Simulation summary

wolframite TaInO4 (space group P2/c) by r²SCAN → % change in a per 1% change in cell volume 0.28, percent change in lattice parameter b per 1% change in volume 0.41, linear strain along c (%) per 1% increase in volume 0.31